Formula & Space group & System & measured & Method & Net moment [μB per atom] \\
\hline
PdGa2Se4 & I4/m & - & - & r2SCAN+rVV10 & 0.0 \\
B20 FeGe & - & - & saturation moment per atom 0.5 μB (B20, bulk, field-saturated helimagnet) & DFT (r2SCAN) & 0.0 \\
NiCs₂Br₅ & I4mm & (100) surface plane, 7.5 Å slab & - & PBEsol+SOC & 0.1 \\
PdMg₃Ag₈Si₄Se₁₆ & P4̄m2 & - & - & HSEsol & 0.1 \\
Au₈Ag₂V & P1̄ & - & - & DFT (r2SCAN) & 0.0 \\
K3Sc3CrTe8 & R-3m & - & - & r2SCAN+rVV10 & 0.0 \\
Pd₉CrZr₂ & P4/mmm & - & - & DFT (r2SCAN) & 0.0 \\
ScFe2BC & Cmcm & - & - & DFT (r2SCAN) & 0.0 \\
PtPdCoFe & I4̄m2 & - & - & DFT (r2SCAN) & 1.5 \\
AuAgK₄ & I422 & - & - & DFT (PBEsol) & 0.0 \\
Fe₃B₄ & Immm & - & - & DFT (r2SCAN) & 0.0 \\
MnZnS₂ & R3m & - & - & DFT (r2SCAN) & 0.0 \\